Calculated properties

Q: What does r2SCAN meta-GGA give for LiCo2SbSe4 [I-42m]?
A: The unit-cell volume is 355.6 Å³ and the number of atoms in the cell is 16.

Q: What does r2SCAN meta-GGA give for Sc3Ni3Al [Cmcm]?
A: The cell volume (28 atoms) is 452.8 Å³.

Q: What does r2SCAN meta-GGA give for ordered Mg1.5Zn0.5Cu [Cmmm]?
A: The volume of the conventional unit cell (12 atoms) is 189.3 Å³.

Task: estimate the PET-MAD-S 1.6 (machine-learned potential) result for Li2Se2BiPS2 [Pm].
Answer: conventional cell volume 541.9 Å³, number of atoms in the cell 24 and volume per atom 22.58 Å³

Q: What does PET-OMat-S (machine-learned potential) give for cristobalite-type boron arsenate?
A: The conventional cell volume (Z = 2) is 144.4 Å³.

Task: estimate the MACE-MPA-0 (machine-learned potential) result for Ca3CdO4 [Pmmm].
Answer: cell volume V (Z = 1) 111.6 Å³

Task: estimate the vdW-DF-cx result for KEuGeS4 [P21].
Answer: volume of the unit cell (14 atoms) 352.2 Å³

Q: What does DFT (PBEsol) give for KFeGaH6 [C2]?
A: The volume of the conventional unit cell is 185.9 Å³ and the number of atoms in the cell is 18.

Q: What does HSE06 hybrid DFT give for sapphire (alumina)?
A: The cell volume V (hexagonal axes) is 253.8 Å³ and the number of formula units Z is 6.

Task: estimate the DFT (PBEsol) result for Ga3Al2P2Sb3 [I-4m2].
Answer: volume of the unit cell 502.6 Å³ and number of formula units Z 2

Task: estimate the r2SCAN meta-GGA result for Pd2VO6 [P42/mnm].
Answer: unit-cell volume (Z = 2) 186.1 Å³ and volume per atom 10.34 Å³

Task: estimate the r2SCAN+rVV10 result for BaSrPd2Ag [C2].
Answer: volume of the conventional unit cell (10 atoms) 251.4 Å³

Q: What does r2SCAN meta-GGA give for BiInO3 [Pna21]?
A: The unit cell volume (Z = 4) is 283.2 Å³ and the volume per atom is 14.16 Å³.

Q: What does SevenNet-0 (machine-learned potential) give for Sc3Pd2 [P4/mmm]?
A: The cell volume V (Z = 2) is 195.0 Å³.

Task: estimate the r2SCAN meta-GGA result for ScRhPtGa [I-4m2].
Answer: volume of the conventional unit cell (8 atoms) 122.9 Å³

Task: estimate the PET-OMat-S (machine-learned potential) result for CdBe2HgSe4 [I-42m].
Answer: cell volume V 370.0 Å³ and number of formula units Z 2